Computed values

The (111) surface of RhGa6 (Ccce) was studied in DFT-r2SCAN, where its surface energy equals 0.7 J/m2.

The (111) surface of Pb2Pd2O7 (Fd-3m) was studied in DFT-r2SCAN, where its surface energy equals 0.8 J/m2.

Within DFT-r2SCAN, the (30-31) surface of D019 YAl3 (P63/mmc) is found to have a surface energy of 1.3 J/m2.

The (11-2) surface of CsTa(PO4)2 (C2/m) (terminated by 2 O over O) was studied in DFT-r2SCAN, where its surface energy equals 0.7 J/m2.

The (110) surface of Bi8Ni12O37 (P23) was studied in DFT-r2SCAN, where its surface energy equals 0.8 J/m2.

The (101) surface of Na5H29I2O24 (P-1) (terminated by 3 H over H) was studied in r2SCAN+rVV10, where its surface energy equals 0.2 J/m2.

The (110) surface of InTe-I was studied in DFT-r2SCAN, where its surface energy equals 0.1 J/m2.

The (11-20) surface of SrAuAs (P-6m2) (4.4 Å film) was studied in DFT-r2SCAN, where its surface energy equals 0.8 J/m2.

Within DFT-r2SCAN, the (21-30) surface of Zn2InGaO5 (P63/mmc) is found to have a surface energy of 1.2 J/m2.

The (100) surface of Pt2Bi5 (C2/c) was studied in r2SCAN+rVV10, where its surface energy equals 0.7 J/m2.

The (001) surface of Rb2LiLa(BO3)2 (P21/c) (terminated by BO over Rb) was studied in DFT-r2SCAN, where its surface energy equals 0.8 J/m2.

The (10-10) surface of W2Fe3Si (P63/mmc) (t_film = 12.2 Å) was studied in MACE-MPA-0 (machine-learned potential), where its surface energy equals 3.1 J/m2.

Within DFT-r2SCAN, the (100) surface of Sr2DyOsO6 (C2/m) is found to have a surface energy of 1.3 J/m2.

Within DFT (LDA), the (100) surface of Ni3Sn2Sb (Cmcm) (5.9 Å film) (remark: doubtful: it includes the strain energy of another functional's geometry) is found to have a surface energy of 1.4 J/m2.

Within DFT-r2SCAN, the (001) surface of CaRuO4 (Pbcn) (terminated by O over O) is found to have a surface energy of 0.6 J/m2.

The (100) surface of LaRu4B4 (P42/n) was studied in DFT-r2SCAN, where its surface energy equals 2.2 J/m2.

The (011) surface of ZnCoPdO4 (Imma) (terminated by a half layer of Pd over Zn) was studied in DFT-r2SCAN, where its surface energy equals 1.1 J/m2.

The (101) surface of ordered InSb0.5P0.5 (I-42d) was studied in DFT-r2SCAN, where its surface energy equals 0.7 J/m2.

Within DFT-r2SCAN, the (100) surface of AuAl (P21/m) (terminated by Al over Au) is found to have a surface energy of 1.3 J/m2.

Within DFT-r2SCAN, the (110) surface of Mn2CuGa (P4/mmm) is found to have a surface energy of 1.4 J/m2.

Within DFT-r2SCAN, the (100) surface of SrBi2Nb2O9 (Cmc21) (terminated by a half layer of O over Bi) is found to have a surface energy of 0.9 J/m2.

Within DFT-r2SCAN, the (111) surface of La12Ni6Pb (Im-3) (no spin) is found to have a surface energy of 0.8 J/m2.

The (100) surface of MnPt3O6 (Cmmm) (terminated by a half layer of Pt over 2 O) was studied in DFT-r2SCAN, where its surface energy equals 1.8 J/m2.

Within r2SCAN+rVV10, the (110) surface of CsFe2Se3 (Cmcm) (terminated by Se over Cs) is found to have a surface energy of 0.2 J/m2.

Within DFT-r2SCAN, the (110) surface of Ta2MoGa (P4/mmm) (t_film = 4.7 Å) is found to have a surface energy of 2.1 J/m2.

Within DFT-r2SCAN, the (01-12) surface of GaAlO3 (R32) is found to have a surface energy of 1.7 J/m2.

The (100) surface of Cu7Ag (Fm-3m) was studied in DFT-r2SCAN, where its surface energy equals 1.5 J/m2.

Within DFT-r2SCAN, the (101) surface of LuTiSi (P4/nmm) (terminated by a half layer of Si over Ti) is found to have a surface energy of 1.9 J/m2.

Within DFT-r2SCAN, the (110) surface of kesterite Ag2ZnSiSe4 (terminated by a half layer of AgZn over Se) is found to have a surface energy of 0.5 J/m2.

Within DFT-r2SCAN, the (001) surface of RbK2LiGe2Si2 (Pnma) is found to have a surface energy of 0.3 J/m2.

Within DFT-r2SCAN, the (100) surface of PtCuIn4 (P4/mmm) is found to have a surface energy of 0.9 J/m2.

Within DFT-PBEsol, the (101) surface of Co4Cu (I4/m) (t_film = 8.9 Å) is found to have a surface energy of 3.0 J/m2.